compound, symmetry, system, functional, remark, result
tetragonal Sn4PSe3(100), I4/mmm, 5.8 Å slab, PET-MAD-S 1.6 (machine-learned potential), -, E_surf 0.20 J/m2
rhombohedral TaNbAuC, R3m, -, r2SCAN, -, heat of formation -0.46 eV/atom
hexagonal Ca6RhTe2, P-62m, -, r2SCAN+rVV10, -, calculated SOC-corrected band gap 0.00 eV
monoclinic C4H3BrN2, P21/c, -, r2SCAN+rVV10, -, nearest-neighbour C–H distance 1.09 angstrom; nearest-neighbour C–N distance 1.33 angstrom; shortest C–C bond length 1.39 angstrom; nearest-neighbour C–Br distance 1.89 angstrom
rhombohedral CdGe3Se4, R3m, -, r2SCAN+rVV10, -, cell volume per atom 22.9 A^3/atom
PdSO4, Cc, -, r2SCAN+rVV10, -, heat of formation -1.07 eV/atom
CI3F, Pnma, at 1.5 GPa, r2SCAN+rVV10, doubtful, electron effective mass 1.51 m0
monoclinic TiCrNb16, C2/m, -, MACE-MPA-0 (machine-learned potential), -, cell volume per atom 17.7 A^3/atom
cubic GaAs(110)/tetragonal CuInSe2(110), -, -, r2SCAN+rVV10 with dielectric-dependent hybrid r2SCAN band edges, -, hole barrier from GaAs into CuInSe2 0.16 eV
SrMgSF2, P4mm, -, r2SCAN, -, static εr 7.5
AuSbSe2, R-3m, -, r2SCAN, -, electron effective mass 0.20 m0
monoclinic TlC3ON3, C2/c, -, HSE06, -, calculated minimum direct band gap 2.85 eV; calculated SOC-corrected band gap 2.83 eV; calculated minimum vertical band gap in the presence of SOC 2.83 eV